HSE06 hybrid DFT run on orthorhombic Rb2SiP2 in #72 finished: least direct HSE06 gap's slope with the logarithm of the volume = -0.87 eV